Calculated properties

At the DFT-LDA level, K3AuS2 (R-3c) shows a cell volume V (hexagonal axes) of 1049 Å³, a number of formula units Z of 6 and a volume per atom of 29.15 Å³.